Calculations on Cs2SiH6 [Fm-3m] with r2SCAN+D3(BJ) yield a volume of the conventional unit cell of 600.1 Å³ and a number of formula units Z of 4.

Calculations on CsAuSi [P6<sub>3</sub>/mmc] with r2SCAN yield a conventional cell volume of 698.2 Å³, a number of atoms in the cell of 18 and a volume per atom of 38.79 Å³.

With r2SCAN+rVV10, we obtain for Li<sub>2</sub>MgCl<sub>4</sub> [Imma] a volume of the unit cell (Z = 4) of 553.6 Å³ and a volume per atom of 19.77 Å³.

Calculations on Zr6Zn4InSn [I4/mmm] with PET-OMAD-S (machine-learned potential) yield a conventional cell volume of 454.3 Å³ and a number of atoms in the cell of 24.

Calculations on TiWRh<sub>6</sub> [P4/mmm] with r2SCAN yield a unit cell volume of 111.9 Å³ and a number of formula units Z of 1.

Calculations on Cm(H<sub>2</sub>PO<sub>2</sub>)<sub>3</sub>·H<sub>2</sub>O [P-1] with r2SCAN+rVV10 yield a volume of the unit cell of 415.7 Å³ and a number of atoms in the cell of 38.

Calculations on RbGaF<sub>3</sub> [P-1] with PBEsol yield a volume of the conventional unit cell of 189.4 Å³ and a number of formula units Z of 2.

Calculations on wolframite-type MgMoO<sub>4</sub> with PET-OMAD-S (machine-learned potential) yield a unit-cell volume of 130.6 Å³ and a number of atoms in the cell of 12.